Simulation summary

K$_2$MnU$_2$S$_6$ (C2/m, No. 12) by r²SCAN+rVV10 -> sizes of spin moments (with spin-orbit coupling, Mn) 4.38 μB, sizes of spin moments (with spin-orbit coupling, U) 1.81 μB, net spin moment (with spin-orbit coupling) 8.76 μB per formula unit
BiAl3Te6 (bismuth aluminum telluride) (P-1, triclinic) by r²SCAN+rVV10 -> energy of formation -0.41 eV per atom
monoclinic CeTaO$_4$ by r²SCAN+U shifted to the HSE06 gap -> calculated onset above band gap 0.07 eV, onset of direct absorption at 10 per μm 6.05 eV, direct absorption at 589 nm 0.00 per μm, efficiency of an ideal solar cell 0.5 μm thick by direct absorption 6.5 %
ScHfAu$_6$ (C2/m, No. 12) by r²SCAN -> reflectance (450 nm) 40 %, reflectance (550 nm) 44 %, reflectance (633 nm) 54 %, reflectance (650 nm) 56 %
Cs$_2$Ba$_3$Cu$_2$Sb$_2$S$_{10}$ (P$\bar{1}$, No. 2), Ge on the Sb site, substitution level 1/4 by r²SCAN -> net spin moment of the cell 1 μB, largest spin moment on one atom 0.140 μB
B$_4$N$_3$P (Pm, No. 6) by LAK -> mean electron mass 0.45 electron masses
CaUPd6 (P4/mmm) by r²SCAN -> mean Bader charge (Ca) 1.33 e, mean Bader charge (U) 1.59 e, mean Bader charge (Pd) -0.49 e
Ca$_4$Hf$_4$O$_{11}$ (Pm, No. 6), La on the Hf site (6-fold site), substitution level 1/8 by OFR2 -> net spin moment of the cell 1 μB, largest spin moment on one atom 0.097 μB
Nb$_2$Ru (P$\bar{3}$m1, No. 164) by revTPSS (remark: doubtful: it includes the strain energy of another functional's geometry) -> energy of formation -0.20 eV per atom
Sr6CdHf(BO3)6 (R-3) by r²SCAN -> vibrational free energy (50 K) 86 meV/atom, vibrational free energy (100 K) 84 meV/atom, vibrational free energy (200 K) 74 meV/atom, vibrational free energy (298 K) 56 meV/atom, vibrational free energy (600 K) -29 meV/atom, vibrational free energy (1000 K) -194 meV/atom
K$_2$TeBr$_4$I$_2$ (I4/m, No. 87) by SOGGA11 -> bulk modulus 8 GPa
Mn$_3$In$_2$Cl$_8$ (C2/m, No. 12) by r²SCAN+U+rVV10 -> field gradient Vzz (In) -3.63 ×10²¹ V/m², field gradient's asymmetry (In) 0.17, quadrupole coupling size (In) 67.8 MHz, highest NQR line (In) 11.3 MHz